Computed values

When monoclinic Li₂(O₂)Br₂ (C2/m, no. 12) is calculated with r2SCAN+rVV10, the hole effective mass along [010] is 0.63 m_0 and the hole effective mass along the a axis is 0.69 m_0.
We ran r2SCAN+rVV10 on rhombohedral Tl₄Pm₃ErS₈ (R3̄m, no. 166) and found that its mh* (ab plane) is 0.54 m_0 and its c-axis hole mass mh,c is 0.21 m_0.
When monoclinic Fr₃GaO₃ (C2/m, no. 12) is calculated with r2SCAN+rVV10, the hole mass 12° off the ab-plane normal is 9.6 m_0, the hole effective mass along [010] is 15 m_0 and the m* of holes at 12° from the a-axis is 19 m_0.
We ran DFT-r2SCAN on monoclinic Na₂LaPuO₆ (P2₁/c, no. 14) and found that its hole effective mass at 10° from [101̄] is 4.7 m_0, its hole effective mass along [010] is 7.6 m_0 and its hole mass 26° off the ab-plane normal is 8.0 m_0.
When triclinic MnH₁₀C₈O₁₂ (P1̄, no. 2) is calculated with r2SCAN+U+rVV10, the m* of holes at 17° from the a-axis is 4.0 m_0, the hole effective mass at 13° from [101̄] is 16 m_0 and the hole mass 13° off the (010) normal is 30 m_0.
When orthorhombic GeH₄ (P2₁2₁2₁, no. 19) is calculated with r2SCAN+rVV10, the c-axis hole mass mh,c is 2.0 m_0, the hole effective mass along [010] is 5.1 m_0 and the hole effective mass along the a axis is 7.0 m_0.
We ran DFT-r2SCAN on tetragonal Na₄Li₂SnO₅ (I4mm, no. 107) and found that its mh* (ab plane) is 2.5 m_0 and its c-axis hole mass mh,c is 8.7 m_0.
When monoclinic C₁₂H₁₂O₆P₂ (P2₁/c, no. 14) is calculated with r2SCAN+rVV10, the hole effective mass along [010] is 3.5 m_0, the hole effective mass at 22° from [101̄] is 4.0 m_0 and the hole effective mass at 14° from [101] is 7.9 m_0.
We ran r2SCAN+rVV10 on orthorhombic RbAuThS₃ (Cmcm, no. 63) and found that its hole effective mass along the a axis is 0.56 m_0 and its c-axis hole mass mh,c is 1.9 m_0.
When orthorhombic perovskite KCdF₃ is calculated with DFT-r2SCAN, the hole effective mass along [010] is 1.2 m_0, the hole effective mass along the a axis is 1.4 m_0 and the c-axis hole mass mh,c is 1.5 m_0.
When rhombohedral Cs₆PbCl₈ (R3̄, no. 148) is calculated with r2SCAN+rVV10, the mh* (ab plane) is 11 m_0.
When triclinic C₂₃H₁₆ (P1̄, no. 2) is calculated with r2SCAN+rVV10, the hole mass 22° off the ab-plane normal is 3.7 m_0, the hole effective mass at 16° from [11̄0] is 5.0 m_0 and the hole effective mass at 22° from [110] is 28 m_0.